First-principles data

formula	space group	case	functional	result
lutetium oxybromide	Pmmn	-	rVV10	mean electron mass 0.33 electron masses
Mg8IrBi2	C2/m	-	DFT (r2SCAN)	mean Bader charge (Mg) 1.39 e; mean Bader charge (Ir) -6.18 e; mean Bader charge (Bi) -2.49 e
defect stannite ZnGa2Se4	I-42m	-	PET-MAD-S 1.6 (machine-learned potential)	mean lattice thermal conductivity at 300 K 8.961 W/(m K); lattice thermal conductivity across the c axis at 300 K 9.409 W/(m K); lattice thermal conductivity along the c axis at 300 K 8.064 W/(m K); mean lattice thermal conductivity at 300 K with a single isotope of each element 9.256 W/(m K)
WIrZn	P4/nmm	-	DFT (r2SCAN)	interband ε2 (3 eV) 24; interband ε2 (5 eV) 17
Si3C	P-3m1	+1% uniaxial strain along [11-20]	hybrid DFT (HSE06)	lowest optical phonon at the zone centre (negative if imaginary) 87.23 cm⁻¹
RhSbO4	P21/c	titanium on the antimony site (TiSb), 25% Ti	SCAN+rVV10	net spin moment of the cell 1 μB; largest spin moment on one atom 0.203 μB
CsPbBiCl6	P312	-	r2SCAN+rVV10	volume 37.3 Å³ per atom
SrRhAl9	P63/mmc	-	DFT (r2SCAN)	shear modulus 33.0 GPa; Young's modulus 86.9 GPa; Poisson ratio 0.32; density 3.54 g/cm³; hydrostatic bulk modulus 76.8 GPa; universal anisotropy index 1.5